At the MACE-MPA-0 (machine-learned potential) level, beta-CuCl shows a cell volume of 80.26 Å³ and a number of formula units Z of 2.

At the r²SCAN+U level, BaMo2O4 (Pnma) shows a unit cell volume of 379.1 Å³ and a number of formula units Z of 4.

According to optB86b-vdW, OsOBr2 (Immm) has a unit cell volume (8 atoms) of 167.2 Å³ and a volume per atom of 20.90 Å³.

According to PBE, Cs2CuAlCl6 (P4/mmm) has a unit cell volume of 277.1 Å³, a number of atoms in the cell of 10 and a volume per atom of 27.71 Å³.

At the r²SCAN level, Mg2TiO4 (Pbam) shows a unit cell volume (14 atoms) of 142.5 Å³.

According to r²SCAN, CaWO4 (P2/c) has a cell volume V (Z = 2) of 152.5 Å³.

According to PBE, CuAu-I GaAlAs2 has a unit cell volume of 94.61 Å³ and a number of formula units Z of 1.

According to SevenNet-0 (machine-learned potential), TiMoFe (Imma) has a unit cell volume of 175.3 Å³ and a number of atoms in the cell of 12.

According to r²SCAN, Ca7As3O2 (I4/mmm) has a cell volume of 521.3 Å³ and a number of atoms in the cell of 24.

At the SevenNet-0 (machine-learned potential) level, Ba2HfOS3 (Immm) shows a volume of the unit cell of 342.1 Å³ and a number of atoms in the cell of 14.

According to r²SCAN, Ca3YTe4 (C2/m) has a unit cell volume (32 atoms) of 1002 Å³.

According to r²SCAN+rVV10, K4La3PrS8 (R-3m) has a volume of the conventional unit cell (hexagonal axes) of 1368 Å³ and a number of formula units Z of 3.

According to LDA, HfNi2Si2 (Fmmm) has a unit cell volume (20 atoms) of 258.1 Å³.

According to r²SCAN+U, FeSc2PuO8 (Cmmm) has a unit cell volume of 290.9 Å³, a number of atoms in the cell of 24 and a volume per atom of 12.12 Å³.

According to PBEsol, RbGaGeBr2Cl4 (C2) has a volume of the unit cell of 561.3 Å³ and a number of formula units Z of 2.

According to Stillinger-Weber (force field), CdZnSe2 (R3m) has a unit cell volume (hexagonal axes, 12 atoms) of 300.9 Å³.